Calculations on a (11-20)-oriented LaCuZnP2 surface in P3m1, trigonal (LaCuZnP2-terminated, with LaCuZnP2 beneath, from the bulk band edges) with HSE06 yield a surface electron affinity of 3.37 eV.
With HISS+SOC, we obtain for a (100)-oriented Cs2AgAuCl6 surface in I4/mmm, tetragonal (3.6 Å film) a surface electron affinity of 4.35 eV.
Calculations on a (001)-oriented ordered Ge0.5Si0.5O2 surface in P-42_1m, tetragonal (11.2 Å film) with HSE06@PBE yield a surface electron affinity of 4.81 eV.
Calculations on a (010)-oriented MgHg2SeTe2 surface in Cm, monoclinic (4.5 Å film) with r2SCAN yield a surface electron affinity of 3.62 eV.
Calculations on a (001)-oriented Re3S4Br surface in P2_1/c, monoclinic (Br-terminated, with S, ReS2 and 2 Re beneath, from the bulk band edges) with HSE06 yield a surface electron affinity of 4.74 eV.
With LDA, we obtain for the (0001) surface of AlP3 in R-3m (9.1 Å film) a surface electron affinity of 5.29 eV.
Calculations on the (001) surface of Ca3SnS4 in P4/mmm (ending in SnS over CaS, from the bulk band edges) with r2SCAN yield a surface electron affinity of 3.70 eV.
Calculations on a (110)-oriented ordered In0.5Al0.5N surface in Pmc2_1, orthorhombic (InAlN2-terminated, with InAlN2 beneath, from the bulk band edges) with r2SCAN yield a surface electron affinity of 3.71 eV.
With HSE06, we obtain for a (100)-oriented C15H16AgN3O3S surface in P-1, triclinic (terminated by H (out of CH3S), with half a layer of H, C, half a layer of H, CH2S (out of CH3S) and C beneath, from the bulk band edges) a surface electron affinity of 1.78 eV.
Calculations on a (100)-oriented LiEu2(CN2)Br3 surface in Fd-3m, cubic (terminated by half a layer of Br, with Br beneath, from the bulk band edges) with r2SCAN yield a surface electron affinity of 2.14 eV.
Calculations on the (11-20) surface of rhombohedral K2LiAlF6 in R-3m (ending in 2 F over K2LiAlF2, from the bulk band edges) with r2SCAN yield a surface electron affinity of 0.34 eV.
With r2SCAN, we obtain for the (21-30) surface of BaBPO5 in P3221 (ending in O (out of BO2) over BaPO2 (out of Ba2BP2O2), O, half a plane of O, BaP, BO (out of BO2), O, 2 O (out of 3 O), O, BO2, BaBPO2 (out of Ba2BP2O2), O, half a plane of O and BaP, from the bulk band edges) a surface electron affinity of 0.81 eV.